When HfReSi [P-62m] is calculated with DFT-r2SCAN, the volume of the conventional unit cell is 140.9 Å³ and the number of atoms in the cell is 9.
When anatase HfO2 is calculated with PET-OMAD-S+D3(BJ) (machine-learned potential), the unit cell volume is 163.7 Å³, the number of atoms in the cell is 12 and the volume per atom is 13.65 Å³.
We ran DFT-r2SCAN on Pb3Ni2Ca12 [I4/mmm, #139] and found that its volume of the unit cell is 1048 Å³ and its number of atoms in the cell is 34.
When Zn3Hg2Se3Te2 [Cm, #8] is calculated with DFT-HSE06, the conventional cell volume is 554.9 Å³ and the number of formula units Z is 2.
When CoSc2 [I4/mcm, #140] is calculated with DFT-HSE06, the cell volume (Z = 4) is 222.1 Å³.
When AlGaN2 [P3m1, #156] is calculated with PET-OMAD-S (machine-learned potential), the unit cell volume is 131.1 Å³ and the number of formula units Z is 3.
When CrNaRb2F6 [Fm-3m, #225] is calculated with r2SCAN+U, the unit-cell volume is 592.0 Å³ and the number of formula units Z is 4.
When Na2N3Br [P4/mbm, #127] is calculated with DFT-HSE06, the unit-cell volume is 209.4 Å³ and the number of formula units Z is 2.
We ran optB88-vdW on Na2O [Pn-3m, #224] and found that its cell volume V (Z = 2) is 127.1 Å³ and its volume per atom is 21.18 Å³.
We ran DFT (LDA) on Ni2PbBr6 [P-31m, #162] and found that its unit-cell volume (9 atoms) is 228.3 Å³ and its volume per atom is 25.37 Å³.
We ran DFT-r2SCAN on BaTe3O7 [P21/c, #14] and found that its cell volume is 732.6 Å³ and its number of formula units Z is 4.
When Si4GeSn3 [Pmm2, #25] is calculated with DFT-PBEsol, the volume of the unit cell (8 atoms) is 202.1 Å³.
When WSSe [R3m, #160] is calculated with r2SCAN+D3(BJ), the volume of the conventional unit cell (hexagonal axes) is 172.4 Å³ and the number of atoms in the cell is 9.
We ran DFT-PBE on ZrHfGe2 [Immm] and found that its conventional cell volume (8 atoms) is 153.4 Å³.
When MnGeSb2TeSe4 [Cm, #8] is calculated with PET-OMat-S (machine-learned potential), the cell volume (18 atoms) is 490.9 Å³.
When TeSe2 [P21212] is calculated with r2SCAN+D3, the unit cell volume (6 atoms) is 180.7 Å³.